First-principles data

| Formula | Symmetry | Case | Functional | Remark | Result | observed |
|---|---|---|---|---|---|---|
| Au2NaTe2Tl | #164 | - | r2SCAN+rVV10 | - | energy above the ground-state hull 23 meV per atom; atomisation energy per atom 3.06 eV/atom; electronic density of states at the Fermi level N(E_F) 0.03 per eV per atom; unrenormalised electronic heat capacity coefficient 0.48 mJ/(mol K²); ρ_calc 8.83 g/cm³; formation energy with SOC -0.342 eV/atom | - |
| Ca2PdPt4Ga3 | P-4m2 | - | r²SCAN | - | energy above the ground-state hull 64 meV per atom; atomisation energy per atom 4.83 eV/atom; electronic density of states at the Fermi level N(E_F) 0.46 per eV per atom; unrenormalised electronic heat capacity coefficient 10.8 mJ/(mol K²); ρ_calc 10.54 g/cm³; formation energy with SOC -0.853 eV/atom | - |
| Ti6In2S | P-62m | - | r²SCAN | - | energy above the ground-state hull 28 meV per atom; atomisation energy per atom 4.51 eV/atom; electronic density of states at the Fermi level N(E_F) 0.66 per eV per atom; unrenormalised electronic heat capacity coefficient 13.95 mJ/(mol K²); ρ_calc 5.84 g/cm³ | - |
| Au2Mg2ScZn2 | #166 | - | r²SCAN | - | energy above the ground-state hull 34 meV per atom; atomisation energy per atom 2.96 eV/atom; electronic density of states at the Fermi level N(E_F) 0.40 per eV per atom; unrenormalised electronic heat capacity coefficient 6.58 mJ/(mol K²); ρ_calc 8.09 g/cm³; formation energy with SOC -0.525 eV/atom | - |
| Na2W2O7 (sodium ditungstate) | #46 | - | r2SCAN, harmonic, at constant volume | - | C_V(298 K) from r2SCAN harmonic phonons 210 J/(mol K) | Na2W2O7 (Cmce): heat capacity 51.36 cal/(mol K) (298 K) |
| Pd8Ga2Sn | C2/m | - | r²SCAN | - | energy above the ground-state hull 35 meV per atom; atomisation energy per atom 4.30 eV/atom; electronic density of states at the Fermi level N(E_F) 0.36 per eV per atom; unrenormalised electronic heat capacity coefficient 9.3 mJ/(mol K²); ρ_calc 10.93 g/cm³; formation energy with SOC -0.505 eV/atom | - |
| Au2CaO16S4 | #12 | - | r²SCAN | - | vibrational entropy at 50 K 44 J/(mol K); vibrational entropy at 100 K 124 J/(mol K); vibrational entropy at 200 K 281 J/(mol K); vibrational entropy at 298 K 412 J/(mol K); vibrational entropy at 600 K 715 J/(mol K); vibrational entropy at 1000 K 978 J/(mol K) | - |
| Pd13Ga5 | - | - | r²SCAN | - | volume change on formation from the elements -9.01 %; formation energy relative to the pure elements -985 kJ/mol; energy above competing phases -7.6 kJ/mol; elastic modulus 144 GPa; bulk modulus of elasticity 169 GPa; polycrystalline shear modulus 53 GPa | - |
| BaPtAs | P213 | - | r2SCAN+rVV10 | - | energy above the ground-state hull 0.0 meV per atom; atomisation energy per atom 4.95 eV/atom; electronic density of states at the Fermi level N(E_F) 0.29 per eV per atom; unrenormalised electronic heat capacity coefficient 2.04 mJ/(mol K²); ρ_calc 8.88 g/cm³; formation energy with SOC -1.125 eV/atom | - |
| YbOBr | P4/nmm | - | r2SCAN+rVV10 | - | vibrational entropy at 50 K 13.5 J/(mol K); vibrational entropy at 100 K 36.6 J/(mol K); vibrational entropy at 200 K 71.4 J/(mol K); vibrational entropy at 298 K 96.0 J/(mol K); vibrational entropy at 600 K 144.6 J/(mol K); vibrational entropy at 1000 K 181.8 J/(mol K) | - |
| ordered MgSe0.5S0.5 | #166 | - | r2SCAN, harmonic, at constant volume | - | C_V(298 K) from r2SCAN harmonic phonons 46.0 J/(mol K) | - |
| non-crystalline silicon-boron-nitrogen-hydrogen (30 at.% Si, 42 at.% B, 21 at.% N and 7 at.% H, 2.657 g/cc) | - | - | r2SCAN+rVV10 | a learned potential made the glass | vibrational entropy at 300 K 1.21 k_B per atom; zero-point energy (ZPE) 118 meV per atom | - |
| N2VW | #25 | - | PBEsol+DMFT | - | electronic specific-heat coefficient γ 5.972 mJ/(mol K²) | - |
| NbO4Zr | #119 | - | PBEsol+DMFT | - | electronic specific-heat coefficient γ 31.152 mJ/(mol K²) | - |
| Zr4AuGa | P4/mcc | - | r²SCAN | - | energy above the ground-state hull 41 meV per atom; atomisation energy per atom 5.29 eV/atom; electronic density of states at the Fermi level N(E_F) 1.12 per eV per atom; unrenormalised electronic heat capacity coefficient 15.78 mJ/(mol K²); ρ_calc 8.41 g/cm³; formation energy with SOC -0.479 eV/atom | - |
| HfGe | Fm-3m | - | r²SCAN | - | C_V at 50 K 15.4 J/(mol K); C_V at 100 K 32.8 J/(mol K); C_V at 200 K 44.2 J/(mol K); C_V at 298 K 47.2 J/(mol K); C_V at 600 K 49.2 J/(mol K); C_V at 1000 K 49.6 J/(mol K) | - |
| Mg3NiY | #11 | - | r²SCAN | - | energy above the ground-state hull 22 meV per atom; atomisation energy per atom 2.93 eV/atom; electronic density of states at the Fermi level N(E_F) 0.42 per eV per atom; unrenormalised electronic heat capacity coefficient 4.90 mJ/(mol K²); ρ_calc 3.45 g/cm³ | - |
| Cr2Pd9Sn | #123 | - | r²SCAN | - | energy above the ground-state hull 11 meV per atom; atomisation energy per atom 4.19 eV/atom; electronic density of states at the Fermi level N(E_F) 0.92 per eV per atom; unrenormalised electronic heat capacity coefficient 25.9 mJ/(mol K²); ρ_calc 10.77 g/cm³; formation energy with SOC -0.261 eV/atom | - |
| CFe2Ta4 | #227 | - | r²SCAN | - | energy above the ground-state hull 29 meV per atom; atomisation energy per atom 7.29 eV/atom; electronic density of states at the Fermi level N(E_F) 0.55 per eV per atom; unrenormalised electronic heat capacity coefficient 9.03 mJ/(mol K²); ρ_calc 14.11 g/cm³; formation energy with SOC -0.333 eV/atom | - |
| CaGa2Pt2Y | #164 | - | r²SCAN | - | energy above the ground-state hull 43 meV per atom; atomisation energy per atom 4.93 eV/atom; electronic density of states at the Fermi level N(E_F) 0.55 per eV per atom; unrenormalised electronic heat capacity coefficient 7.80 mJ/(mol K²); ρ_calc 8.84 g/cm³; formation energy with SOC -1.037 eV/atom | - |
| CrHf5Ru4 | #51 | - | r²SCAN | - | energy above the ground-state hull 28 meV per atom; atomisation energy per atom 6.71 eV/atom; electronic density of states at the Fermi level N(E_F) 0.27 per eV per atom; unrenormalised electronic heat capacity coefficient 6.4 mJ/(mol K²); ρ_calc 13.23 g/cm³; formation energy with SOC -0.673 eV/atom | - |
| Nb7Rh | #166 | - | r²SCAN | - | energy above the ground-state hull 14 meV per atom; atomisation energy per atom 6.47 eV/atom; electronic density of states at the Fermi level N(E_F) 0.74 per eV per atom; unrenormalised electronic heat capacity coefficient 13.92 mJ/(mol K²); ρ_calc 8.99 g/cm³ | - |
| Fe2Mo(10-10) | #194 | t_film = 4.0 Å | PBEsol+DMFT | - | electronic specific-heat coefficient γ 46.23 mJ/(mol K²) | - |
| BiSe5Y6 | #12 | - | r2SCAN+rVV10 | - | energy above the ground-state hull 17 meV per atom; atomisation energy per atom 5.38 eV/atom; electronic density of states at the Fermi level N(E_F) 0.42 per eV per atom; unrenormalised electronic heat capacity coefficient 11.9 mJ/(mol K²); ρ_calc 6.33 g/cm³; formation energy with SOC -1.869 eV/atom | - |